Computed values

* CsKPuBr6 in P-31c: r²SCAN+rVV10 formation energy per atom -1.78 eV/atom